Calculated properties

When CsTlSeO4 in I-4 is calculated with r2SCAN+rVV10, the mean Bader atomic volume of cesium is 39.3 Å3, the mean Bader atomic volume of thallium is 34.8 Å3, the mean Bader atomic volume of selenium is 8.9 Å3 and the mean Bader atomic volume of oxygen is 19.4 Å3.